- 2H-CuScO2: GGA-PBEsol ρ 4.65 g/cm³
- BePdS2 (P42/mmc), temperature: 300, bands: hse06, carriers: holes, doping: 19: perturbation theory (r2SCAN) high-frequency dielectric constant used as input to AMSET 9.4
- Ni3ZnGaGe (P-6m2, #187): phonons alone in PBEsol, at 300 K electron mean free path at 300 K 11.0 nm
- AgSrF4 (I4/mcm): GGA-PBE heat of formation -2.55 eV/atom
- Hg3NbF6 (P-31m): r2SCAN+rVV10 ρ 8.20 g/cm³, formation energy with respect to competing phases -26 meV per atom, atomization energy per atom 3.77 eV/atom, total DOS at the Fermi energy 0.08 per eV per atom
- NOF3 (R3m, #160): a learned potential, harmonic, on a structure that the potential relaxed and DFT didn't MLIP-predicted lowest ω_opt(Γ) (< 0 if imaginary) 15 1/cm, highest Γ-point phonon frequency without LO-TO splitting (machine-learning potential) 1709 1/cm, MLIP-predicted frequency of the softest cell-doubling mode (negative for an unstable mode) -23 1/cm, imaginary soft-mode frequency from an ML potential (most negative value, 0 if none) -23 1/cm, maximum phonon frequency (machine-learning potential) 1797 1/cm
- Tl2CdGeTe4 (I-42m, #121): r2SCAN with spin-orbit coupling r2SCAN spin splitting at the valence band maximum 0.000 meV, αR (VBM, r2SCAN) 0.06 eV Å, r2SCAN share of the spin texture along one axis near the VBM 50 %, conduction-band-edge spin splitting calculated with r²SCAN 4 meV, ΔE_valley (VBM, r2SCAN) 0.000 meV
- BaMnO2 (P3121), double counting: following, kelvin: 600: PBEsol+DMFT at 600 K magnetic-ion share of the DMFT DOS at the gap edge where that share is smaller (0 if gapless or if a wide band sets the gap) 8 %, mean persistent Mn moment (DMFT) 4.7 Bohr magnetons
- Cs8Ta7SbF48 (R-3, #148): r2SCAN meta-GGA optical permittivity ε_opt 2.13, lowest zone-centre optical mode frequency 20 1/cm, maximum phonon frequency ω_max at Γ (with NAC) 684 1/cm
- NaTlRe2O8 (R-3): r2SCAN+rVV10 ρ 6.32 g/cm³, atomization energy per atom 5.31 eV/atom
- GaAl3N4 (P-4m2, #115), +3% uniaxial deformation along [001], cell otherwise fixed: GGA-PBEsol frequency of the lowest Γ-point optical mode (negative values denote imaginary frequencies) 178.0 1/cm
- AlN: AlN with 1 B, 1 Sc and 1 H added, and 2 Al removed, in charge state −1, structure 5a7275: PBEsol energy referenced to the starting point -1.83 eV
- CaSn2As2 (R-3m, #166): r2SCAN+rVV10 ρ 5.47 g/cm³, formation energy with respect to competing phases -50 meV per atom, atomization energy per atom 3.68 eV/atom, total DOS at the Fermi energy 0.06 per eV per atom
- LiAlSeBr2 (Cc, #9): r2SCAN meta-GGA heat of formation -1.36 eV/atom
- HfZrCN (P4/mmm, #123): r2SCAN meta-GGA C13 112.5 GPa, C33 552.6 GPa, C44 183.1 GPa, ν_VRH 0.197, longitudinal wave speed cL in a polycrystal 7.195 km/s, transverse acoustic velocity vT in polycrystalline form 4.418 km/s
- Sr2As2O2Se3 (C2, #5): HSE06 hybrid DFT calculated min. direct gap 2.67 eV
- U2BC2 (I4/mmm, #139): r2SCAN meta-GGA elastic shear modulus 100 GPa, Young's modulus of elasticity 256 GPa
- HfHgBi (P4/nmm): r2SCAN meta-GGA volume 25.2 Å³ per atom
- Na2MgSnS4 (P2/m, #10): r2SCAN+rVV10 volume 20.0 Å³ per atom
- Th2OCl (P-3m1, #164): r2SCAN+rVV10 calculated energy band gap 0.00 eV
- PbNiF4 (C2/c, #15): r2SCAN+U largest local moment 1.74 Bohr magnetons, saturation magnetisation μ_0M_s 0.00 T, energy change from FM to the most stable non-FM ordering -11 meV per magnetic atom
- Na2ZnCl4 (Pnma, #62): HSE06 hybrid DFT calculated energy band gap 6.18 eV
- Ca6BiAsN2 (P4/mmm): r2SCAN+rVV10 heat of formation -1.28 eV/atom
- Ge2STe (R3m, #160), biaxial ε∥ = +1%, (0001) plane: DFT-LDA (remark: doubtful) harmonic mean of the directional hole effective masses 0.255 m₀
- LuInS2 (R-3m, #166): r2SCAN+rVV10 heat of formation -1.58 eV/atom
- D022 TiAl3, -0.8% strain applied along the [001] axis: EAM (force field) (remark: doubtful: it relaxed to a cell whose proportions differ from the given one's by over 8%) frequency of the lowest Γ-point optical mode (negative values denote imaginary frequencies) 227.7 1/cm
- Cs2Zn3S4 (C222, #21): GW (G₀W₀@r2SCAN) calculated energy band gap 4.25 eV
- Na8Fe3S8 (C2, #5): r2SCAN meta-GGA largest local moment 3.45 Bohr magnetons, energy change from FM to the most stable non-FM ordering -214.8 meV per magnetic atom
- MnP2 (Pnnm, #58): GGA-PBE heat of formation -0.45 eV/atom
- BaO (R3m, #160): r2SCAN, of the electrons alone, at long wavelengths index of refraction 1.969, double refraction 0.013; vs observed: BaO (cubic, Fm-3m): refractive index = 1.9841 (single crystal, at 589 nm, 298 K)
- Hg3SO4 (C2, #5): HSE06 hybrid DFT calculated min. direct gap 3.06 eV
- Pt5AlSb (P4/mmm, #123): r2SCAN meta-GGA elastic shear modulus 70.9 GPa, Young's modulus of elasticity 190 GPa